Calculated properties

Task: estimate the DFT-r2SCAN result for V5MoGe2 (P-4m2).
Answer: ρλ figure of merit along the worst transport axis 16.1 ×10⁻¹⁶ Ω m²

Q: What does r²SCAN with HSE06 band edges give for Ni substituting for As in SrAs2O6 (P-31m)?
A: The (0/-1) acceptor level above the valence band is 2.00 eV, the (0/-1) acceptor level below the conduction band is 3.59 eV, the (-1/-2) double acceptor level above the valence band is 4.42 eV, the (-1/-2) double acceptor level below the conduction band is 1.17 eV and the (-2/-3) triple acceptor level above the valence band is 5.17 eV.

Q: What does DFT-r2SCAN give for VNi3 on AlN(10-10)?
A: The specific interface energy γi is 2.15 J/m^2.

Q: What does DFT-r2SCAN give for Eu2Re6S11 (R-3c)?
A: The in-plane (ab) electron effective mass is 4.2 mₑ and the electron m* (∥ c) is 3.7 mₑ.

Task: estimate the DFT-r2SCAN result for crystalline MoRu on amorphous ZrO2 with 4.5 O/nm² between them (remark: a learned potential made the glass; this method failed its lab check).
Answer: effective work function 4.346 eV

Q: What does TM give for Hf2Ti2Cr3N7 (R3m)?
A: The net spin moment is 0.4 Bohr magnetons per atom.

Task: estimate the r²SCAN + SOC result for Cr2RhN (R3m).
Answer: m_orb(Rh) for M ∥ b 0.010 μB

Q: What does r²SCAN+rVV10 with HSE06 band edges give for cubic lithium iodide (110) on tetragonal copper gallium diselenide (101)?
A: The valence band offset of the film with respect to the substrate is -1.27 eV and the conduction band offset of the film with respect to the substrate is 2.33 eV.

Task: estimate the r²SCAN+rVV10 result for amorphous Si92Mg8 oxide (remark: a learned potential made the glass; the cells have voids).
Answer: mass density 2.29 g/cm³

Task: estimate the HSE06 + SOC result for conduction electrons in Cs(NH3)NH2 (Pnma).
Answer: Seebeck coefficient at 300 K and a carrier concentration of 1e+18 cm⁻³ -384 μV K⁻¹, Seebeck coefficient at 300 K and a carrier concentration of 1e+19 cm⁻³ -196 μV K⁻¹ and Seebeck coefficient at 300 K and a carrier concentration of 1e+20 cm⁻³ -59 μV K⁻¹

Q: What does DFT-r2SCAN give for La4RuGe (C2/c)?
A: The formation enthalpy is -0.5 eV atom⁻¹.

Q: What does PBEsol, at the ground state's structure give for Gd5Sc3O12 (R-3) (site: Gd1)?
A: The estimated depth of the Ce³⁺ 5d level below the conduction band edge is 0.70 eV.

Task: estimate the DFT-r2SCAN result for ErNi10Si2 (P4/nmm).
Answer: imaginary dielectric function ε2 (interband only) at 3 eV 12 and imaginary dielectric function ε2 (interband only) at 5 eV 5.9

Task: estimate the HSE06 + SOC result for Ca3SiO (Imma).
Answer: σc/τ (undoped, 300 K) 1.9e-05 ×10¹⁸ per Ω m s, σc/τ (undoped, 600 K) 0.018 ×10¹⁸ per Ω m s and σc/τ (undoped, 900 K) 0.23 ×10¹⁸ per Ω m s

Q: What does derived from G₀W₀@HSE06 give for MgGeAs2 (I-42d)?
A: The G0W0 correction to the HSE06 band gap is 0.34 eV.

Task: estimate the DFT-r2SCAN result for EuBi2O4Cl (P4/mmm).
Answer: ∂Eg/∂p 10.4 meV/GPa, calculated volume deformation potential of the band gap aV -0.70 eV, calculated volume deformation potential of the minimum direct band gap -0.70 eV, logarithmic volume derivative of the magnetic moment 0.05 and bulk modulus 67.3 GPa